DFT results

| compound | symmetry | system | theory | remark | result | measured |
|---|---|---|---|---|---|---|
| I6 Sn1 V2 | R3m, No. 160 | ion: I, by: vacancy, directions: 1 | r2SCAN+rVV10 (on a learned potential's structures, which DFT didn't relax again where its forces were small, with any size correction from that potential's own relaxations) | here with no correction for the supercell's size | V_I hopping barrier E_mig for the easiest percolating pathway 1.75 eV | - |
| Al1 Ni1 S4 Sc1 | P2/c, No. 13 | - | r2SCAN+rVV10 | - | calculated density 3.48 g/cm^3; energy above the convex hull of competing phases 33 meV/atom; cohesive energy 4.95 eV per atom | - |
| AgCuCdGeSe4 | I-4 | - | r2SCAN+rVV10 | - | Pugh's ratio B/G 3.41; longitudinal speed of sound 3.87 km/s; shear-wave speed cs 1.78 km/s; mean sound speed 2.00 km/s; Debye characteristic temperature 206 K; κL,min 0.49 W/m·K | - |
| Zn3Mo2O9 | P21/m | Cd substituting for Zn (site 3 of 3), 1 in 6 | HSE06 hybrid DFT | - | calculated widest band gap in the vicinity of the Fermi level 4.455 eV; calculated ε(lowest unoccupied) − ε(highest occupied) 4.455 eV | - |
| RbMnF4 | P21/c | - | r2SCAN+U and HSE06 | - | high-frequency dielectric constant 2.30; lattice contribution to the static dielectric constant 4.15; real part of the refractive index 1.52; optical anisotropy Δn 0.020; below-bandgap Fresnel reflectance 0.042; optical polarizability 6.64 Å³ per formula unit | - |
| Ni2 Pd5 | I4/mmm, No. 139 | - | r2SCAN meta-GGA | - | logarithmic derivative of the magnetic moment with respect to volume 0.60; bulk modulus 189 GPa | - |
| Al4 Co1 Sc5 | P4/mmm, No. 123 | - | r2SCAN meta-GGA | - | number of 3d electrons per scandium atom in filled states 2.0; mean energy of the filled scandium 3d states measured from the Fermi level -1.81 eV; number of 3d electrons per cobalt atom in filled states 7.8; mean energy of the filled cobalt 3d states measured from the Fermi level -2.14 eV; number of 3p electrons per aluminum atom in filled states 2.4; mean energy of the filled aluminum 3p states measured from the Fermi level -2.58 eV | - |
| ZnIn2O4 (zinc indate) | Imma, No. 74 | - | DFT (PBEsol) | - | lowest zone-center optical phonon frequency (negative if imaginary) 90.76 cm⁻¹; Tr(κL)/3 at 300 K 11.34 W/m·K; Tr(κL)/3 at 300 K with zero isotopic mass variance 11.39 W/m·K | - |
| Co2 Ga1 Ir1 | F-43m, No. 216 | - | r2SCAN meta-GGA | - | average Bader charge of Co 0.27 e; average Bader charge of Ir -1.14 e; average Bader charge of Ga 0.60 e | - |
| VBr3 | P-1 | - | r2SCAN+U+rVV10 | - | Curie-Weiss temperature θCW 65 K | VBr3 (BiI3 type, R-3): Curie-Weiss temperature = -20 K (90 to 293 K) |
| zircon-type yttrium vanadate | - | Mg_Y center, at the defect's most favorable μ limit | r2SCAN with HSE06 band edges | - | E_f(q = +1, EF = E_VBM) 1.70 eV; E_f(q = 0, EF = E_VBM) 2.72 eV; E_f(q = -1, EF = E_VBM) 3.75 eV | - |
| Nb2 Pt6 Ru1 | C2/m, No. 12 | - | r2SCAN meta-GGA | - | worst-axis ρ0λ 16.4 ×10⁻¹⁶ Ω m² | - |
| KClO4 | Pnma | - | PBE+D3 | - | ε(0) 6.2 | static permittivity = 5.9 (orthorhombic) |
| BiSbI6 | C2 | - | r2SCAN+rVV10 | - | monolayer E_vac − E_VBM 6.42 eV; single-layer electron affinity 3.85 eV; monolayer thickness t (top to bottom atomic plane) 3.59 Å; bulk interlayer spacing 6.99 Å; shortest interlayer contact distance d_min 4.18 Å | - |
| rock-salt strontium sulphide(001) surface | - | 12.0-Å-thick slab | r2SCAN meta-GGA | - | mean nearest-neighbour (NN) spacing 2.988 Å; z_max − z_min of the slab's atomic positions 9.073 Å; shortest interatomic distance 2.964 Å | - |
| Mg2 Sc3 Zr2 | Cmmm, No. 65 | - | r2SCAN meta-GGA | - | bare Drude plasma energy 2.52 eV; minimum unscreened ħω_p over polarizations 2.14 eV; lowest volume plasmon energy Ep 13.23 eV; plasmonic quality factor −ε1/ε2 at 633 nm 0.11; solar absorptance at zero transmittance 41 %; daylight transmittance of a 10 nm film 23 % | - |